When Pb2Mn(BO3)2 (space group C2/m) is calculated with r²SCAN+U, the absolute value of the spin moment μS at the Mn site (SOC included) is 4.25 μB. When NaBaPuCl6 (space group P-31c) is calculated with r²SCAN+rVV10, the absolute value of the spin moment μS at the Pu site (SOC included) is 4.55 μB and the total spin moment (SOC included) is 4.86 μB per formula unit. We ran r²SCAN+rVV10 on Rb3Y2NpTe6 (space group C2/m) and found that its absolute value of the spin moment μS at the Np site (SOC included) is 3.70 μB and its total spin moment (SOC included) is 3.88 μB per formula unit. When U3CrSb5 (space group P63/mcm) is calculated with DFT (r2SCAN), the absolute value of the spin moment μS at the U site (SOC included) is 2.29 μB, the absolute value of the spin moment μS at the Cr site (SOC included) is 3.57 μB, the absolute value of the spin moment μS at the Sb site (SOC included) is 0.13 μB and the total spin moment (SOC included) is 10.62 μB per formula unit. We ran DFT (r2SCAN) on Rb2Pu3ZrO12 (space group Cm) and found that its absolute value of the spin moment μS at the Pu site (SOC included) is 1.84 μB and its total spin moment (SOC included) is 5.64 μB per formula unit. We ran r²SCAN+U on Rb2NaPuCl6 (space group P21/c) and found that its absolute value of the spin moment μS at the Pu site (SOC included) is 4.54 μB and its total spin moment (SOC included) is 4.85 μB per formula unit. When HfCoRhSn (space group F-43m) is calculated with DFT (r2SCAN), the absolute value of the spin moment μS at the Co site (SOC included) is 1.65 μB, the absolute value of the spin moment μS at the Rh site (SOC included) is 0.40 μB and the total spin moment (SOC included) is 2.00 μB per formula unit. We ran r²SCAN+U on Li4CrW2SbO12 (space group P1) and found that its absolute value of the spin moment μS at the Cr site (SOC included) is 2.37 μB. We ran r²SCAN+U on RbTl2UBr6 (space group R3) and found that its absolute value of the spin moment μS at the U site (SOC included) is 2.68 μB and its total spin moment (SOC included) is 2.90 μB per formula unit. When KLiPu2S4 (space group Cmcm) is calculated with DFT (r2SCAN), the absolute value of the spin moment μS at the Pu site (SOC included) is 4.54 μB and the total spin moment (SOC included) is 9.68 μB per formula unit. We ran DFT (r2SCAN) on Ca2FeReO6 (space group P21/c) and found that its absolute value of the spin moment μS at the Fe site (SOC included) is 3.73 μB, its absolute value of the spin moment μS at the Re site (SOC included) is 0.68 μB and its total spin moment (SOC included) is 3.05 μB per formula unit. We ran DFT (r2SCAN) on EuSnTeO6 (space group P312) and found that its absolute value of the spin moment μS at the Eu site (SOC included) is 6.56 μB.